First-principles data

Compound; Symmetry; System; Method; Result
NaNbO2; P63/mmc; electrons; r2SCAN+SOC; "Seebeck coefficient at 300 K (doping 1e+18 per cm³) -673 μV/K; Seebeck coefficient at 300 K (doping 1e+19 per cm³) -475 μV/K; Seebeck coefficient at 300 K (doping 1e+20 per cm³) -279 μV/K; Seebeck coefficient at 300 K (doping 1e+21 per cm³) -108 μV/K"
HTeO3; Pna21; N on O's site, site 4a at 0.23 0.0 0.68; r2SCAN+rVV10 with HSE06 band edges; "unpaired electrons (charge +1) 0.00; unpaired electrons (charge 0) 1; unpaired electrons (charge -1) 0.00"
Na3BiMg2O6; C2/m; temp. 600 K; r2SCAN meta-GGA; "frequency below which heat is carried (50%) 80 cm-1; frequency below which heat is carried (90%) 260 cm-1"
La3Mg7Zn4; C2/m; -; r2SCAN meta-GGA; hydrostatic bulk modulus 46.2 GPa